{"formula": "FrHS3", "sg": "P21", "xc": "r2SCAN+rVV10 shifted to the HSE06 gap", "refractive index at long wavelengths": 1.96, "electronic permittivity": 3.85, "refractive index at 589 nm": 2.04, "birefringence at long wavelengths": 0.143, "birefringence at 589 nm": 0.171, "Abbe number": 15}
{"formula": "Ir5Rh4", "sg": "I4/mmm", "case": "(100) surface, 12.1 Å film", "xc": "r2SCAN+SOC", "work function [eV]": 4.7}
{"formula": "Nb4Ta", "sg": "R-3m", "xc": "HSE", "lowest optical phonon at the zone centre (negative if imaginary) [cm⁻¹]": 113.7}
{"formula": "GeSbSe4", "sg": "C2/c", "xc": "r2SCAN+rVV10", "net moment [μB/atom]": 0.0}
{"formula": "PtNi6Cr2", "sg": "C2/m", "xc": "r²SCAN", "sizes of spin moments (with spin-orbit coupling, Cr) [μB]": 2.52}
{"formula": "PdRuLa4", "sg": "C2/c", "xc": "r²SCAN", "field gradient Vzz (Ru) [×10²¹ V/m²]": 2.10, "field gradient's asymmetry (Ru)": 0.54, "quadrupole coupling size (Ru) [MHz]": 23.3, "highest NQR line (Ru) [MHz]": 6.66, "field gradient Vzz (Pd) [×10²¹ V/m²]": -4.74, "field gradient's asymmetry (Pd)": 0.87}
{"formula": "PdTi3", "sg": "Pm-3n", "xc": "r²SCAN", "energy of formation [eV/atom]": -0.3}
{"formula": "ZnCa2N2", "sg": "I4/mmm", "xc": "r²SCAN", "mean static permittivity": 14.3, "mean polar phonon [meV]": 57, "mean phonon [meV]": 36}